Task: estimate the BLYP result for FeB-type HfSi (Pnma).
Answer: unit cell volume 143.3 Å³ and number of formula units Z 4

Task: estimate the PBE+U result for VCrO2F2 (C2/c).
Answer: unit cell volume 347.5 Å³ and number of formula units Z 4

Q: What does r2SCAN0 give for C15 ScIr₂ (Fd-3m)?
A: The unit cell volume is 391.7 Å³ and the number of formula units Z is 8.

Q: What does r2SCAN give for Fe₁₃Co₂ (C2/m)?
A: The unit cell volume is 347.4 Å³ and the number of atoms in the cell is 30.

Task: estimate the MACE-MPA-0 (machine-learned potential) result for RbNaMg₂As₂ (P4mm).
Answer: unit cell volume 169.5 Å³, number of formula units Z 1 and volume per atom 28.25 Å³

Task: estimate the PBE+D3(BJ) result for Ba₂AuInCl₈ (P4mm).
Answer: unit cell volume (12 atoms) 347.9 Å³

Q: What does MACE-MPA-0 (machine-learned potential) give for KLaHf2O6 (Pmm2)?
A: The unit cell volume is 141.2 Å³ and the number of atoms in the cell is 10.

Task: estimate the MACE-MPA-0 (machine-learned potential) result for CaPbTi₂O₆ (Amm2).
Answer: unit cell volume (20 atoms) 269.8 Å³

Q: What does PBEsol+D3(BJ) give for InGa₂AlP₄ (P-42m)?
A: The unit cell volume (8 atoms) is 169.2 Å³.

Q: What does r2SCAN+rVV10 give for Y₇In₃O₂ (I4/mmm)?
A: The unit cell volume is 562.8 Å³ and the number of atoms in the cell is 24.

Task: estimate the r2SCAN+rVV10 result for Ir₃AuBi₈ (R-3).
Answer: unit cell volume (hexagonal axes) 912.2 Å³ and number of formula units Z 3

Q: What does r2SCAN give for Pd₈GeTe₂ (R3c)?
A: The unit cell volume (hexagonal axes) is 2167 Å³, the number of atoms in the cell is 132 and the volume per atom is 16.42 Å³.